{"compound": "ordered Ga₀.₇₅Al₀.₂₅As", "space_group": "Amm2, #38", "method": "PET-MAD-S 1.6 (machine-learned potential)", "unit-cell volume [Å³]": 365.5, "number of atoms in the cell": 16}